{"compound": "PbTcO3", "space_group": "R-3c", "method": "DFT-r2SCAN", "net magnetisation [μB per formula unit]": 0.00}
{"compound": "Tl2MnCl5", "space_group": "Cm, monoclinic", "method": "r²SCAN+U+rVV10", "total spin moment [μB/formula unit]": 4.0}
{"compound": "CoTaN2", "space_group": "P63/mmc, hexagonal", "method": "DFT-r2SCAN", "total magnetic moment [μB per formula unit]": 2.05}
{"compound": "FeAl2O3(AsO4)", "space_group": "Cm, monoclinic", "method": "r²SCAN+U", "total spin moment [μB/formula unit]": 0.00}
{"compound": "ScPtCu", "space_group": "Cmcm, orthorhombic", "method": "DFT-r2SCAN", "net moment m per formula unit [Bohr magnetons]": 0.00}
{"compound": "HfSnO3", "space_group": "R-3", "method": "r²SCAN+rVV10", "magnetic moment per formula unit [μB]": 0.00}
{"compound": "GaTaF6", "space_group": "Fm-3m", "method": "r²SCAN0", "net moment per formula unit [μB]": 0.00}
{"compound": "HfZrSnO5", "space_group": "Cmc21, orthorhombic", "method": "r²SCAN+rVV10", "magnetic moment [μB per formula unit]": 0.00}
{"compound": "YFe4Ge2", "space_group": "Pnnm, orthorhombic", "method": "r²SCAN+rVV10", "total magnetic moment [μB per formula unit]": 9.74}
{"compound": "CuSe", "space_group": "P63mc", "method": "r²SCAN+rVV10", "net moment per formula unit [μB]": 0.00}
{"compound": "Mn4FeCo3", "space_group": "Pmmm, orthorhombic", "method": "DFT-PBEsol", "remark": "another spin order may be lower", "magnetic moment [μB per formula unit]": 14.93}
{"compound": "PrPd6Zn", "space_group": "Fm-3m, cubic", "method": "DFT-r2SCAN", "remark": "4f moments left out", "magnetic moment per formula unit [μB]": 0.00}